First-principles data

We ran r2SCAN shifted to the HSE06 gap on K3TcO4 (Pmn21) and found that its computed onset above band gap is 0.20 eV, its onset of direct absorption at 10 per μm is 3.20 eV, its direct absorption at 589 nm is 0.00 per μm and its efficiency of an ideal solar cell 0.5 μm thick by direct absorption is 6.9 %. We ran r2SCAN on Ba2AgAuZn (P21/m) and found that its colour CIELAB (L*) is 81, its colour CIELAB (a*) is -2, its colour CIELAB (b*) is 10 and its colour CIELAB (C*) is 10. When YAgW2O8 (P2/c) is calculated with r2SCAN, the shear modulus is 36.5 GPa, the Young's modulus is 98.3 GPa, the Poisson ratio is 0.35, the density is 7.52 g/cm³, the hydrostatic bulk modulus is 94.1 GPa and the universal anisotropy index is 2.0. We ran r2SCAN on IrF4 (Fdd2) (at 300 K) and found that its median free path (heat carriers) is 40 nm, its median speed (heat carriers) is 1.9 km/s and its median lifetime (heat carriers) is 18 ps. We ran r2SCAN on Zn3Sc2N4 (P-3m1) and found that its magnetic moment is 0.0 μB per atom. We ran r2SCAN on half-Heusler TiNiSb and found that its computed band gap with spin-orbit coupling is 0.00 eV. When Rb3Al2(PO4)3 (Cmc21) is calculated with HSE06, the electronic permittivity is 2.21, the refractive index is 1.49, the birefringence is 0.013, the reflectance below the gap is 0.038 and the electronic polarisability is 22.4 Å³ per formula unit. When substitutional N on the Se site (next to 1 Sn and 2 V) in VSnS2Se2 (Cm) (1 in every 12 substituted) is calculated with r2SCAN+D3(BJ), the lattice constant a is 13.32 Å, the lattice constant b is 3.552 Å, the lattice constant c is 6.391 Å, the mean distance from the doped site to its 3 nearest neighbours is 2.123 Å and the change in volume per atom is -0.443 %. When YCo3Ni2 (P6/mmm) is calculated with r2SCAN, the interband ε2 (3 eV) is 13 and the interband ε2 (5 eV) is 6.1. We ran GFN1-xTB (tight binding) on WMo2TiSe8 (P3m1) (remark: doubtful: it relaxed to a cell whose proportions differ from the given one's by over 8%) and found that its volume is 20 Å³ per atom. When KCaPO4 (Pnma) is calculated with r2SCAN shifted to the HSE06 gap, the refractive index at long wavelengths is 1.65, the electronic permittivity is 2.72, the refractive index at 589 nm is 1.66, the birefringence at long wavelengths is 0.016, the birefringence at 589 nm is 0.016 and the Abbe number is 74. When electrons in the conduction band of RbSc3F10 (Pmma) is calculated with r2SCAN with spin–orbit coupling, the highest power factor over relaxation time (300 K) is 13 ×10¹⁰ W/(m K² s), the highest power factor over relaxation time (600 K) is 27 ×10¹⁰ W/(m K² s) and the highest power factor over relaxation time (900 K) is 31 ×10¹⁰ W/(m K² s). We ran r2SCAN on Na2Al2Si3O10·2H2O (Fdd2) (remark: signs depend on the cell's orientation) and found that its ions' part of the Pockels coefficient (r13) is 0.84 pm/V, its ions' part of the Pockels coefficient (r23) is -0.81 pm/V, its ions' part of the Pockels coefficient (r51) is 0.61 pm/V, its ions' part of the Pockels coefficient (r42) is -0.52 pm/V and its ions' part of the Pockels coefficient (r33) is 0.40 pm/V. We ran HSE06+BSE on CClN (I4mm) (at 4.5 gigapascals) and found that its binding energy of the lowest direct exciton is 2.113 eV, its energy of the lowest bright exciton is 5.126 eV and its refractive index at 589 nm with excitons is 1.828. We ran r2SCAN with spin–orbit coupling on electrons in InGa7Sb8 (F-43m) (remark: The undoped crystal's own electrons and holes change the coefficient by 10 μV/K or more up to 10¹⁸ per cm³ at 600 K and up to 10¹⁹ at 900 K, and the second set's often at heavier doping and lower temperature too. Those values hang on the gap, and on giving electrons and holes the same relaxation time. r2SCAN usually makes a gap too narrow. HSE06 gives these bands a gap of 0.42 eV) and found that its highest power factor over relaxation time (300 K) is 10 ×10¹⁰ W/(m K² s), its highest power factor over relaxation time (600 K) is 31 ×10¹⁰ W/(m K² s) and its highest power factor over relaxation time (900 K) is 54 ×10¹⁰ W/(m K² s). When C20H18N4O15P2V4 (P-1) is calculated with r2SCAN+rVV10, the field gradient Vzz (P) is -3.21 ×10²¹ V/m² and the field gradient's asymmetry (P) is 0.78.